Simulation summary

compound; symmetry; functional; remark; result
trigonal PdGeTeO6; P312, trigonal; r2SCAN; -; unit-cell volume (Z = 1) 102.9 Å³
hexagonal Bi2Ge2Te5; -; r²SCAN+rVV10; -; "unit-cell volume 282.1 Å³; number of formula units Z 1"
LiCr5Se8; C2/m; r2SCAN; -; "unit-cell volume 561.7 Å³; number of atoms in the cell 28"
hexagonal ZrNi2Zn3; P6/mmm, hexagonal; PET-OMat-S (machine-learned potential); -; unit-cell volume (6 atoms) 86.32 Å³
rhombohedral Cu3VS3Se; R3m, rhombohedral; HSE06; -; "unit-cell volume (hexagonal axes, Z = 3) 500.7 Å³; volume per atom 20.86 Å³"
monoclinic W2Co3CuNi2; C2, monoclinic; SevenNet-0 (machine-learned potential); doubtful: it relaxed to a cell whose proportions differ from the given one's by over 8%; "unit-cell volume 194.7 Å³; number of atoms in the cell 16"
RhPt3Zn4; P4/mmm; PET-OMat-S (machine-learned potential); -; unit-cell volume (8 atoms) 114.8 Å³
NbTa3CN3; P3m1; r2SCAN; -; unit-cell volume (Z = 1) 87.58 Å³
tetragonal Rb2NaAgH4; I-4, tetragonal; r2SCAN; -; "unit-cell volume 307.7 Å³; number of atoms in the cell 16; volume per atom 19.23 Å³"
rhombohedral TaSi4C5; R3m, rhombohedral; PET-MAD-S 1.6 (machine-learned potential); -; "unit-cell volume (hexagonal axes) 332.8 Å³; number of atoms in the cell 30; volume per atom 11.09 Å³"
InGaPSb; Pmm2; PBEsol; -; "unit-cell volume 215.0 Å³; number of atoms in the cell 8"
orthorhombic Hf3Mn2In; Cmmm, orthorhombic; MACE-MPA-0 (machine-learned potential); -; "unit-cell volume 214.8 Å³; number of formula units Z 2"
orthorhombic CoSbS; Pbca, orthorhombic; r²SCAN+rVV10; -; "unit-cell volume 398.6 Å³; number of formula units Z 8; volume per atom 16.61 Å³"
Co3Al; Pm-3m; r2SCAN; -; "unit-cell volume 46.04 Å³; number of formula units Z 1"
cubic KPdIn; F-43m, cubic; PBE; -; "unit-cell volume (Z = 4) 349.6 Å³; volume per atom 29.14 Å³"
rhombohedral TlAsF6; R-3, rhombohedral; r²SCAN+SOC; -; "unit-cell volume (hexagonal axes, 24 atoms) 362.9 Å³; volume per atom 15.12 Å³"